Task: estimate the r²SCAN+rVV10 shifted to the HSE06 gap result for BaCdSb [C2/m].
Answer: n(0) 3.49, clamped-ion dielectric permittivity ε(∞) 12.2, refractive index at 589 nm 4.74, optical birefringence (λ → ∞) 0.390, birefringence at 589 nm 1.240 and photon energy at which the direct absorption coefficient reaches 1 μm⁻¹ 1.17 eV

Task: estimate the r²SCAN+rVV10 shifted to the HSE06 gap result for alpha-TcCl3.
Answer: n(0) 2.52, clamped-ion dielectric permittivity ε(∞) 6.34, refractive index at 589 nm 3.02, optical birefringence (λ → ∞) 0.174 and photon energy at which the direct absorption coefficient reaches 1 μm⁻¹ 1.71 eV

Q: What does r²SCAN+rVV10 shifted to the HSE06 gap give for Ra3As2S8 [P-3m1]?
A: The n(0) is 2.25, the clamped-ion dielectric permittivity ε(∞) is 5.04, the refractive index at 589 nm is 2.35, the optical birefringence (λ → ∞) is 0.039, the birefringence at 589 nm is 0.023 and the photon energy at which the direct absorption coefficient reaches 1 μm⁻¹ is 2.76 eV.

Q: What does r²SCAN+rVV10 shifted to the HSE06 gap give for RbCdInBr6 [P312]?
A: The n(0) is 1.82, the clamped-ion dielectric permittivity ε(∞) is 3.30, the refractive index at 589 nm is 1.86, the optical birefringence (λ → ∞) is 0.019, the birefringence at 589 nm is 0.024 and the ν_d is 25.

Q: What does r²SCAN shifted to the HSE06 gap give for MgInGaF6 [P312]?
A: The n(0) is 1.57, the clamped-ion dielectric permittivity ε(∞) is 2.47, the refractive index at 589 nm is 1.60, the optical birefringence (λ → ∞) is 0.014, the birefringence at 589 nm is 0.020 and the ν_d is 25.

Q: What does r²SCAN+rVV10 shifted to the HSE06 gap give for NbSeSBr2 [P-1]?
A: The n(0) is 2.53, the clamped-ion dielectric permittivity ε(∞) is 6.40, the refractive index at 589 nm is 2.74, the optical birefringence (λ → ∞) is 0.161, the birefringence at 589 nm is 0.242 and the photon energy at which the direct absorption coefficient reaches 1 μm⁻¹ is 2.48 eV.

Q: What does r²SCAN+rVV10 shifted to the HSE06 gap give for Ba6N3I2Cl [P-3m1]?
A: The n(0) is 2.26, the clamped-ion dielectric permittivity ε(∞) is 5.10, the refractive index at 589 nm is 2.45, the optical birefringence (λ → ∞) is 0.008, the birefringence at 589 nm is 0.022 and the photon energy at which the direct absorption coefficient reaches 1 μm⁻¹ is 2.42 eV.

Task: estimate the r²SCAN shifted to the HSE06 gap result for RbCoTiS3 [P21/m].
Answer: n(0) 3.08, clamped-ion dielectric permittivity ε(∞) 9.51, refractive index at 589 nm 2.80, optical birefringence (λ → ∞) 1.162, birefringence at 589 nm 0.651 and photon energy at which the direct absorption coefficient reaches 1 μm⁻¹ 1.00 eV

Q: What does r²SCAN+U shifted to the HSE06 gap give for double perovskite Ba2NiMoO6 [Fm-3m]?
A: The n(0) is 2.28, the clamped-ion dielectric permittivity ε(∞) is 5.20, the refractive index at 589 nm is 2.38, the ν_d is 17, the photon energy at which the direct absorption coefficient reaches 1 μm⁻¹ is 3.88 eV and the computed absorption onset relative to the band gap is 0.23 eV.

Task: estimate the r²SCAN+rVV10 shifted to the HSE06 gap result for C5H5NCl2 [P21/m].
Answer: n(0) 1.80, clamped-ion dielectric permittivity ε(∞) 3.24, refractive index at 589 nm 1.85, optical birefringence (λ → ∞) 0.436, birefringence at 589 nm 0.481 and ν_d 22

Q: What does r²SCAN shifted to the HSE06 gap give for Cs2RbCa2F7 [I4/mmm]?
A: The n(0) is 1.48, the clamped-ion dielectric permittivity ε(∞) is 2.18, the refractive index at 589 nm is 1.49, the optical birefringence (λ → ∞) is 0.002, the birefringence at 589 nm is 0.002 and the ν_d is 88.

Q: What does r²SCAN+rVV10 shifted to the HSE06 gap give for C21H30AuF6Sb [R3]?
A: The n(0) is 1.69, the clamped-ion dielectric permittivity ε(∞) is 2.86, the refractive index at 589 nm is 1.72, the optical birefringence (λ → ∞) is 0.096, the birefringence at 589 nm is 0.110 and the ν_d is 41.